Computed values

Calculations on orthorhombic Y3Sc2InN6 (space group Pmm2, no. 25) with HSE yield a conventional cell volume (12 atoms) of 157.7 Å³.

Calculations on CuBiF4 (space group R-3m) with PET-OMat-S (machine-learned potential) yield a conventional cell volume (hexagonal axes, 18 atoms) of 265.1 Å³.

With r2SCAN+rVV10, we obtain for Tl2CdZnF6 (space group P2/c) a conventional cell volume of 316.2 Å³ and a number of formula units Z of 2.

With PET-OMAD-S (machine-learned potential), we obtain for tetragonal Ga2SiSe (space group I-42d, no. 122) a conventional cell volume of 365.9 Å³, a number of atoms in the cell of 16 and a volume per atom of 22.87 Å³.

Calculations on AgBiCl4 (space group C2/m) with PBE+D4 yield a conventional cell volume (12 atoms) of 330.4 Å³.

With B1WC, we obtain for trigonal InAl5AsSb5 (space group P3m1, no. 156) a conventional cell volume (12 atoms) of 343.5 Å³.

With r²SCAN, we obtain for Hf3ZrSn2C2 (space group P3m1) a conventional cell volume of 140.0 Å³ and a number of atoms in the cell of 8.

With r2SCAN+D4, we obtain for monoclinic PtICl (space group C2/c, no. 15) a conventional cell volume (Z = 8) of 703.0 Å³ and a volume per atom of 29.29 Å³.

With rev-vdW-DF2, we obtain for ZnMg2SnO5 (space group P3m1) a conventional cell volume (9 atoms) of 107.5 Å³ and a volume per atom of 11.94 Å³.

Calculations on orthorhombic LuIrO4 (space group Pnma, no. 62) with r²SCAN yield a conventional cell volume of 307.2 Å³, a number of formula units Z of 4 and a volume per atom of 12.80 Å³.

Calculations on Cu2O(SeO4) (space group C2/c) with r2SCAN+U yield a conventional cell volume of 371.5 Å³, a number of atoms in the cell of 32 and a volume per atom of 11.61 Å³.

With r²SCAN, we obtain for La2Ni3As4 (space group P-4m2) a conventional cell volume of 167.8 Å³ and a number of atoms in the cell of 9.

Calculations on monoclinic iron orthovanadate (space group C2/m, no. 12) with r2SCAN+U yield a conventional cell volume of 583.7 Å³ and a number of formula units Z of 8.

With r²SCAN, we obtain for orthorhombic LiCaNi2Ge2 (space group Pmn21, no. 31) a conventional cell volume (12 atoms) of 192.0 Å³ and a volume per atom of 16.00 Å³.

With r²SCAN, we obtain for monoclinic Al2BN3 (space group C2, no. 5) a conventional cell volume (156 atoms) of 1507 Å³.

With GGA-PBEsol, we obtain for orthorhombic Pb8Sn2Se3S3Te4 (space group Amm2, no. 38) a conventional cell volume of 1174 Å³, a number of formula units Z of 2 and a volume per atom of 29.36 Å³.

Calculations on tetragonal NaGaSe2 (space group I-42d, no. 122) with SCAN yield a conventional cell volume of 421.0 Å³ and a number of formula units Z of 4.

Calculations on φ-AgIn2 with PET-MAD-S 1.6 (machine-learned potential) yield a conventional cell volume (12 atoms) of 270.1 Å³.

With SevenNet-l3i5 (machine-learned potential), we obtain for WMoRu (space group P4/nmm) a conventional cell volume of 92.63 Å³ and a number of formula units Z of 2.

With LDA, we obtain for In4AlAs4Sb (space group R3m) a conventional cell volume (hexagonal axes) of 832.4 Å³ and a number of atoms in the cell of 30.

Calculations on NaCl-type stannous sulfide with LDA yield a conventional cell volume (8 atoms) of 183.7 Å³.

Calculations on Ca3(SeO3)2Cl2 (space group C2) with r²SCAN yield a conventional cell volume of 435.8 Å³ and a number of formula units Z of 2.

With PBE+D3(BJ), we obtain for monoclinic Sb4SeTe5 (space group Cm, no. 8) a conventional cell volume of 603.8 Å³ and a number of formula units Z of 2.

Calculations on rocksalt zirconium(III) nitride with RPBE yield a conventional cell volume of 98.59 Å³ and a number of formula units Z of 4.

Calculations on monoclinic CuCdGaTe3 (space group Cm, no. 8) with r²SCAN yield a conventional cell volume (12 atoms) of 357.7 Å³.

With r²SCAN, we obtain for tetragonal AgZn2AlS4 (space group I-42m, no. 121) a conventional cell volume (Z = 2) of 326.1 Å³.

With vdW-DF-cx, we obtain for tetragonal Pb2ZrSnO6 (space group I4mm, no. 107) a conventional cell volume of 286.0 Å³ and a number of atoms in the cell of 20.

Calculations on orthorhombic Y2PdAg3 (space group Pmm2, no. 25) with r²SCAN yield a conventional cell volume of 129.5 Å³, a number of formula units Z of 1 and a volume per atom of 21.59 Å³.

Calculations on α-anhydrous cadmium sulfate with BEEF-vdW yield a conventional cell volume of 159.1 Å³ and a number of atoms in the cell of 12.

Calculations on rhombohedral TaNb2HfC3 (space group R3m, no. 160) with GGA-PBE yield a conventional cell volume (hexagonal axes) of 270.4 Å³, a number of atoms in the cell of 21 and a volume per atom of 12.88 Å³.

With r²SCAN, we obtain for monoclinic EuYSi2O7 (space group C2, no. 5) a conventional cell volume (22 atoms) of 293.0 Å³.

With r²SCAN, we obtain for trigonal Ni2Ga2Ge (space group P-3m1, no. 164) a conventional cell volume of 68.40 Å³ and a number of atoms in the cell of 5.